DFT results

GaSe in C2/m, Ga vacancy, site 4i at 0.25 0 0.7, in the growth that favours it most
functional: r²SCAN+rVV10 with HSE06 band edges
remark: further charges may be stable
formation energy with Fermi level in mid gap: 1.28 eV

Sr2CoNbO6 in Fm-3m
functional: r²SCAN+U
remark: without LO-TO splitting
top optical phonon: 845 cm-1

P-3m1 CaCd2P2(0001) on Fd-3m Si(111)
functional: r²SCAN+rVV10 with HSE06 band edges
valence offset (film less substrate): -0.0531 eV
conduction offset (film less substrate): 0.450 eV

hexagonal ZnNiCe in P6̄2m, #189
functional: DFT-r2SCAN
interband ε2 (0.5 eV): 80
interband ε2 (0.75 eV): 51
interband ε2 (1 eV): 41
interband ε2 (1.25 eV): 35
interband ε2 (1.5 eV): 32
interband ε2 (2 eV): 21